Computed values

1. hexagonal PtCa (P6_3/mmc, No. 194): r2SCAN meta-GGA volume of the conventional unit cell (Z = 2) 97.76 Å³
2. 6H-ZnS (P63mc): Stillinger-Weber (force field) cell volume (Z = 6) 237.0 Å³
3. monoclinic C18H10S2 (P2_1/c, No. 14): PET-OMAD-S+D3(BJ) (machine-learned potential) unit cell volume (Z = 2) 588.5 Å³, volume per atom 9.808 Å³
4. tetragonal Al4Nb2Y (I4/mmm, No. 139): HSE06 hybrid DFT cell volume (14 atoms) 258.3 Å³
5. Co4P4Se3S (R3): DFT (PBEsol) cell volume (hexagonal axes) 493.6 Å³, number of atoms in the cell 36
6. tetragonal In2AsP (P-4m2, No. 115): r2SCAN meta-GGA cell volume V 108.3 Å³, number of atoms in the cell 4, volume per atom 27.08 Å³
7. monoclinic Sc2YLa3Se3S3 (Cm, No. 8): DFT (PBEsol) conventional cell volume (24 atoms) 539.3 Å³
8. orthorhombic AlZn2CaSi (Imm2, No. 44): DFT (PBEsol) conventional cell volume 178.7 Å³, number of atoms in the cell 10, volume per atom 17.87 Å³
9. Ca3UO6 (R-3): HSE06 hybrid DFT unit cell volume (hexagonal axes, 60 atoms) 912.6 Å³
10. cubic Ag2Mg3Se4 (P-43m, No. 215): LAK unit-cell volume (9 atoms) 236.7 Å³, volume per atom 26.29 Å³
11. Cs2TlRhF6 (Fm-3m): PET-MAD-S 1.6 (machine-learned potential) cell volume V (Z = 4) 784.0 Å³, volume per atom 19.60 Å³
12. tetragonal Zn3Au4Ti (P4/mmm, No. 123): AM05 conventional cell volume (8 atoms) 124.6 Å³
13. orthorhombic Pt2Nb3Ta3 (Pmm2, No. 25): DFT (PBEsol) volume of the conventional unit cell 135.3 Å³, number of formula units Z 1
14. Fe3Al (I4/mmm): r2SCAN meta-GGA volume of the conventional unit cell 97.04 Å³, number of atoms in the cell 8, volume per atom 12.13 Å³
15. rhombohedral Ag4SrAsSb (R3m, No. 160): DFT (PBEsol) unit cell volume (hexagonal axes, 21 atoms) 448.1 Å³
16. CO2 (P42/mnm): HSE06+D3 (remark: doubtful: two programs disagree under rVV10) volume of the unit cell 90.61 Å³, number of formula units Z 2
17. trigonal Al2CdAg3 (P3m1, No. 156): r2SCAN meta-GGA volume of the unit cell (6 atoms) 104.0 Å³
18. rhombohedral BiCuTe2 (R-3m, No. 166): r2SCAN meta-GGA cell volume V (hexagonal axes, Z = 3) 322.9 Å³
19. tetragonal ScMnMg3N4 (I-4m2, No. 119): r2SCAN meta-GGA unit cell volume (Z = 2) 256.9 Å³
20. cubic strontium hafnium oxide (Pm-3m, No. 221): SevenNet-0 (machine-learned potential) cell volume (5 atoms) 71.02 Å³
21. orthorhombic Ni2NbW6Ta3 (Immm, No. 71): DFT (PBEsol) unit cell volume 371.9 Å³, number of formula units Z 2
22. tetragonal Al2GaSc2N5 (I-4m2, No. 119): r2SCAN meta-GGA conventional cell volume 243.4 Å³, number of atoms in the cell 20, volume per atom 12.17 Å³
23. monoclinic SnCsSbSe3 (Cm, No. 8): r2SCAN+rVV10 unit cell volume (Z = 2) 416.6 Å³
24. In4AsBi3 (P-43m): SevenNet-0 (machine-learned potential) cell volume V 301.0 Å³, number of formula units Z 1